Simulation summary

Within r2SCAN meta-GGA, ScTaAg2Ga2 (space group Pmc21) is found to have a unit cell volume (Z = 2) of 207.8 Å³ and a volume per atom of 17.32 Å³.
Within r2SCAN+rVV10, CsTlSiTeSe2 (space group #12) is found to have a unit cell volume (Z = 4) of 831.6 Å³.
Within DFT (PBEsol), Ru2Co5Ni (space group I4/mmm) is found to have a unit cell volume of 175.6 Å³ and a number of atoms in the cell of 16.
La2IrGa (space group P21/m) was studied in r2SCAN+rVV10, where its unit cell volume equals 206.6 Å³ and its number of formula units Z equals 2.
SrVNiAs2 (space group #119) was studied in r2SCAN meta-GGA, where its unit cell volume equals 197.6 Å³ and its number of formula units Z equals 2.
Within r2SCAN+rVV10, PbAl3Te4 (space group #166) is found to have a unit cell volume (hexagonal axes, 48 atoms) of 1590 Å³ and a volume per atom of 33.13 Å³.
Within DFT (PBEsol), LiVI3 (space group #194) (remark: not the ground state) is found to have a unit cell volume (10 atoms) of 339.1 Å³ and a volume per atom of 33.91 Å³.
Ba2PbRu3O9 (space group #166) was studied in r2SCAN meta-GGA, where its unit cell volume (hexagonal axes) equals 608.8 Å³ and its number of formula units Z equals 3.
Within mBEEF, MgLa2SiO6 (space group #87) is found to have a unit cell volume (20 atoms) of 220.9 Å³.
sulphur (S) (space group #154) was studied in PET-OMat-S+D3(BJ) (machine-learned potential) (remark: doubtful: it relaxed to a cell whose proportions differ from the given one's by over 8%), where its unit cell volume equals 209.4 Å³, its number of atoms in the cell equals 9 and its volume per atom equals 23.27 Å³.
Within r2SCAN+D3(BJ), Sb8S6Te5Se (space group #6) is found to have a unit cell volume (20 atoms) of 579.0 Å³.
Within r2SCAN+rVV10, Si2H2S3 (space group #114) is found to have a unit cell volume (Z = 4) of 512.1 Å³.
Within DFT (PBE), YCoC2 (space group #38) is found to have a unit cell volume of 96.45 Å³, a number of atoms in the cell of 8 and a volume per atom of 12.06 Å³.
SbI2Cl (space group #2) was studied in r2SCAN+rVV10, where its unit cell volume equals 310.5 Å³, its number of formula units Z equals 2 and its volume per atom equals 38.81 Å³.
Zr2CrFeGe2 (space group #11) was studied in r2SCAN meta-GGA, where its unit cell volume (Z = 2) equals 200.9 Å³ and its volume per atom equals 16.74 Å³.
Rb3K2IO6 (space group #12) was studied in r2SCAN meta-GGA, where its unit cell volume (24 atoms) equals 441.1 Å³.